Within r²SCAN+rVV10, C5H10F2N2 (space group C2/c) is found to have a B/G ratio of 2.24, a longitudinal sound velocity vL of 3.58 km s⁻¹, a transverse acoustic velocity of 1.89 km s⁻¹, an average speed of sound of 2.12 km s⁻¹, a T_Debye of 315 K and a minimal lattice thermal conductivity (k_min) of 1.0 W m-1 K-1.

PdRh8Y3 (space group R3m) was studied in r2SCAN, where its N(EF) equals 0.89 per eV per atom.

Within r2SCAN, F6LiTa (space group Fm-3m) is found to have a wavenumber of the lowest-lying optical phonon at the Brillouin zone centre (negative if imaginary) of -32.88 cm⁻¹, an average high-frequency dielectric constant of 1.988, a mean long-wavelength refractive index of 1.410 and a signed birefringence (nε − nω) of 0.000.

Ni2Y4Zn3 (space group P2/m) was studied in r2SCAN, where its mean atomic volume equals 20.5 Å³/atom.